DFT results

CaCo2F6 (space group P-31m), at 300 K by r2SCAN+U → median free path (heat carriers) 18 nm, median speed (heat carriers) 2.6 km/s, median lifetime (heat carriers) 6.0 ps
BaFeS2O8 (space group P-1), at 300 K by r2SCAN+U → median free path (heat carriers) 7.9 nm, median speed (heat carriers) 2.4 km/s, median lifetime (heat carriers) 3.0 ps
MoErO4F (space group P21/c), at 600 K by r²SCAN → median free path (heat carriers) 9.9 nm, median speed (heat carriers) 2.4 km/s, median lifetime (heat carriers) 3.8 ps
NaTbSe2 (space group R-3m), at 300 K by r2SCAN+rVV10 → median free path (heat carriers) 20 nm, median speed (heat carriers) 1.7 km/s, median lifetime (heat carriers) 12 ps
K2Al(SO4)F3 (space group Pbcn), at 300 K by r²SCAN → median free path (heat carriers) 3.2 nm, median speed (heat carriers) 2.4 km/s
CrInCl6 (space group C2), at 600 K by r2SCAN+U+rVV10 → median free path (heat carriers) 17 nm, median speed (heat carriers) 2.2 km/s, median lifetime (heat carriers) 6.5 ps
YPSe2S2 (space group P-1), at 600 K by r2SCAN+rVV10 → median free path (heat carriers) 15 nm, median speed (heat carriers) 1.9 km/s, median lifetime (heat carriers) 7.4 ps
ZnCdTe2 (space group Cm), at 300 K by r2SCAN+rVV10 → median free path (heat carriers) 120 nm, median speed (heat carriers) 1.7 km/s, median lifetime (heat carriers) 66 ps
TiHf3O8 (space group P-1), at 300 K by r²SCAN → median free path (heat carriers) 23 nm, median speed (heat carriers) 2.9 km/s, median lifetime (heat carriers) 7.1 ps
trigonal chromium(III) sulfide, at 300 K by r²SCAN → median free path (heat carriers) 76 nm, median speed (heat carriers) 3.3 km/s, median lifetime (heat carriers) 22 ps
IrCs2Te3O12 (space group C2/m), at 300 K by r²SCAN → median free path (heat carriers) 45 nm, median speed (heat carriers) 2.9 km/s, median lifetime (heat carriers) 18 ps
olivine-type Mn2GeSe4, at 600 K by r²SCAN → median free path (heat carriers) 11 nm, median speed (heat carriers) 2.0 km/s, median lifetime (heat carriers) 4.4 ps
VS3 (space group P21/m), at 300 K by r2SCAN+rVV10 → median free path (heat carriers) 28 nm, median speed (heat carriers) 3.2 km/s, median lifetime (heat carriers) 7.8 ps
Sn2K2Se5 (space group C2/c), at 300 K by r2SCAN+rVV10 → median free path (heat carriers) 17 nm, median speed (heat carriers) 1.6 km/s, median lifetime (heat carriers) 9.2 ps
Cu3MnSe2S2 (space group Cmm2), at 300 K by r²SCAN → median free path (heat carriers) 110 nm, median speed (heat carriers) 1.9 km/s, median lifetime (heat carriers) 46 ps
epsilon-SnCu3 (space group Cmcm), at 300 K by r²SCAN → median free path (heat carriers) 6.5 nm, median speed (heat carriers) 1.9 km/s, median lifetime (heat carriers) 3.3 ps
calcium titanate-type magnesium aluminate, at 600 K by r²SCAN → median free path (heat carriers) 5.1 nm, median speed (heat carriers) 5.0 km/s, median lifetime (heat carriers) 0.99 ps
Na2GeO3 (space group Cmc21), at 600 K by r²SCAN → median free path (heat carriers) 10 nm, median speed (heat carriers) 2.9 km/s, median lifetime (heat carriers) 3.4 ps
MnFeSbO6 (space group P42nm), at 300 K by r2SCAN+U → median free path (heat carriers) 88 nm, median speed (heat carriers) 4.1 km/s, median lifetime (heat carriers) 19 ps
Mn3V2O8 (space group Cmce), at 600 K by r2SCAN+U → median free path (heat carriers) 15 nm, median speed (heat carriers) 3.1 km/s, median lifetime (heat carriers) 4.3 ps
FeNa4O3 (space group Cc), at 300 K by r2SCAN+U → median free path (heat carriers) 8.9 nm, median speed (heat carriers) 2.5 km/s, median lifetime (heat carriers) 3.2 ps
Ba2FeB2O6 (space group P-1), at 300 K by r2SCAN+U → median free path (heat carriers) 12 nm, median speed (heat carriers) 2.3 km/s, median lifetime (heat carriers) 4.6 ps
Be2BaN2 (space group I4/mcm), at 600 K by r²SCAN → median free path (heat carriers) 6.1 nm, median speed (heat carriers) 5.0 km/s, median lifetime (heat carriers) 1.1 ps
Pt4PdS8 (space group R-3m), at 600 K by r²SCAN → median free path (heat carriers) 5.0 nm, median speed (heat carriers) 2.5 km/s, median lifetime (heat carriers) 2.1 ps
KSbSeS (space group P-1), at 300 K by r2SCAN+rVV10 → median free path (heat carriers) 13 nm, median speed (heat carriers) 1.7 km/s, median lifetime (heat carriers) 8.2 ps
VO(SeO3) (space group P21/c), at 600 K by r2SCAN+U → median free path (heat carriers) 5.5 nm, median speed (heat carriers) 3.2 km/s, median lifetime (heat carriers) 2.0 ps
orthorhombic nickel arsenate, at 300 K by r2SCAN+U → median free path (heat carriers) 81 nm, median speed (heat carriers) 3.5 km/s, median lifetime (heat carriers) 21 ps
namansilite (MnNaSi2O6), at 300 K by r2SCAN+U → median free path (heat carriers) 37 nm, median speed (heat carriers) 4.0 km/s, median lifetime (heat carriers) 8.3 ps
MgAl2Se2S2 (space group R-3m), at 300 K by r2SCAN+rVV10 → median free path (heat carriers) 62 nm, median speed (heat carriers) 2.7 km/s, median lifetime (heat carriers) 20 ps
TiNiZnO4 (space group Imma), at 600 K by r2SCAN+U → median free path (heat carriers) 31 nm, median speed (heat carriers) 3.6 km/s, median lifetime (heat carriers) 7.6 ps
beta-vanadyl phosphate, at 600 K by r²SCAN → median free path (heat carriers) 5.1 nm, median speed (heat carriers) 3.0 km/s, median lifetime (heat carriers) 2.0 ps
CrNdOSe2 (space group C2/m), at 300 K by r²SCAN → median free path (heat carriers) 29 nm, median speed (heat carriers) 2.3 km/s, median lifetime (heat carriers) 12 ps